Simulation summary

When ScTi2N2 (Immm, No. 71) is calculated with r2SCAN with the coupling to phonons, the r2SCAN Sommerfeld coefficient is 10.02 mJ/(mol K²).
When Li4ScPd3 (Immm, No. 71) is calculated with r2SCAN with the coupling to phonons, the r2SCAN Sommerfeld coefficient is 7.38 mJ/(mol K²).